Computed values

crystal & symmetry & functional & result \\
\hline
ZnAg2SiTe4 & I-42m, tetragonal & r2SCAN+rVV10 & Ag RMS displacement per axis at 0 K 0.053 Å; Zn RMS displacement per axis at 0 K 0.053 Å; Si RMS displacement per axis at 0 K 0.052 Å; Te RMS displacement per axis at 0 K 0.042 Å \\
MgAs2Te4 & R-3m & r2SCAN+rVV10 & Mg RMS displacement per axis at 0 K 0.064 Å; As RMS displacement per axis at 0 K 0.050 Å; Te RMS displacement per axis at 0 K 0.040 Å \\
PaRbCs2Se4 & P2/m, monoclinic & r2SCAN+rVV10 & Cs RMS displacement per axis at 0 K 0.058 Å; Rb RMS displacement per axis at 0 K 0.051 Å; Pa RMS displacement per axis at 0 K 0.032 Å; Se RMS displacement per axis at 0 K 0.047 Å \\
BaPb2C2O6F2 & R-3m, rhombohedral & r2SCAN+rVV10 & Ba RMS displacement per axis at 0 K 0.043 Å; Pb RMS displacement per axis at 0 K 0.035 Å; C RMS displacement per axis at 0 K 0.054 Å; O RMS displacement per axis at 0 K 0.064 Å; F RMS displacement per axis at 0 K 0.075 Å \\
gamma-Ca2SiO4 & - & r²SCAN & Ca RMS displacement per axis at 0 K 0.047 Å; Si RMS displacement per axis at 0 K 0.042 Å; O RMS displacement per axis at 0 K 0.056 Å \\
KH3Cl4 & R-3c, rhombohedral & r²SCAN & K RMS displacement per axis at 0 K 0.078 Å; H RMS displacement per axis at 0 K 0.162 Å; Cl RMS displacement per axis at 0 K 0.082 Å \\
Cu2SiSe3 & Cc, monoclinic & r²SCAN & Cu RMS displacement per axis at 0 K 0.054 Å; Si RMS displacement per axis at 0 K 0.049 Å; Se RMS displacement per axis at 0 K 0.042 Å \\
FeSr2O3 & Immm, orthorhombic & r2SCAN+U & Sr RMS displacement per axis at 0 K 0.038 Å; Fe RMS displacement per axis at 0 K 0.040 Å; O RMS displacement per axis at 0 K 0.061 Å \\
AsSBr & P21/c, monoclinic & r2SCAN+rVV10 & As RMS displacement per axis at 0 K 0.049 Å; S RMS displacement per axis at 0 K 0.058 Å; Br RMS displacement per axis at 0 K 0.054 Å \\
CaSr2Se3 & P-3m1, trigonal & r2SCAN+rVV10 & Sr RMS displacement per axis at 0 K 0.043 Å; Ca RMS displacement per axis at 0 K 0.053 Å; Se RMS displacement per axis at 0 K 0.044 Å \\
Y2BaS4 & Cmcm, orthorhombic & r2SCAN+rVV10 & Ba RMS displacement per axis at 0 K 0.040 Å; Y RMS displacement per axis at 0 K 0.040 Å; S RMS displacement per axis at 0 K 0.053 Å \\
ScNi5 & P6/mmm & r²SCAN & Sc RMS displacement per axis at 0 K 0.052 Å; Ni RMS displacement per axis at 0 K 0.041 Å \\
ZnCd3Te4 & P-43m, cubic & r2SCAN+rVV10 & Cd RMS displacement per axis at 0 K 0.048 Å; Zn RMS displacement per axis at 0 K 0.052 Å; Te RMS displacement per axis at 0 K 0.042 Å \\
ilmenite-type MnSnO3 & R-3 & r2SCAN+U & Mn RMS displacement per axis at 0 K 0.044 Å; Sn RMS displacement per axis at 0 K 0.031 Å; O RMS displacement per axis at 0 K 0.054 Å \\
Co2SeO3F2 & Pnma, orthorhombic & r2SCAN+U & Co RMS displacement per axis at 0 K 0.041 Å; Se RMS displacement per axis at 0 K 0.037 Å; O RMS displacement per axis at 0 K 0.058 Å; F RMS displacement per axis at 0 K 0.062 Å \\
Cd2BeO3 & Cmc21 & r²SCAN & Cd RMS displacement per axis at 0 K 0.040 Å; Be RMS displacement per axis at 0 K 0.059 Å; O RMS displacement per axis at 0 K 0.056 Å \\
Cs3(B12H12)Br & R-3m & r²SCAN & Cs RMS displacement per axis at 0 K 0.053 Å; B RMS displacement per axis at 0 K 0.066 Å; H RMS displacement per axis at 0 K 0.138 Å; Br RMS displacement per axis at 0 K 0.057 Å \\
defect zinc-blende Si3P4 & - & r²SCAN & Si RMS displacement per axis at 0 K 0.048 Å; P RMS displacement per axis at 0 K 0.049 Å \\
Cr3BO6 & Pnma, orthorhombic & r2SCAN+U & Cr RMS displacement per axis at 0 K 0.035 Å; B RMS displacement per axis at 0 K 0.049 Å; O RMS displacement per axis at 0 K 0.049 Å \\
RhNa3H6 & Pnma, orthorhombic & r²SCAN & Na RMS displacement per axis at 0 K 0.074 Å; Rh RMS displacement per axis at 0 K 0.041 Å; H RMS displacement per axis at 0 K 0.152 Å \\
ilmenite-type TiCoO3 & - & r2SCAN+U & Co RMS displacement per axis at 0 K 0.040 Å; Ti RMS displacement per axis at 0 K 0.039 Å; O RMS displacement per axis at 0 K 0.053 Å \\
W & Pm-3n & r²SCAN & W RMS displacement per axis at 0 K 0.026 Å \\
Ba7BiB6O18 & R-3, rhombohedral & r²SCAN & Ba RMS displacement per axis at 0 K 0.040 Å; Bi RMS displacement per axis at 0 K 0.031 Å; B RMS displacement per axis at 0 K 0.056 Å; O RMS displacement per axis at 0 K 0.066 Å \\
Mn3CdBr8 & R-3m, rhombohedral & r2SCAN+U+rVV10 & Cd RMS displacement per axis at 0 K 0.047 Å; Mn RMS displacement per axis at 0 K 0.054 Å; Br RMS displacement per axis at 0 K 0.049 Å \\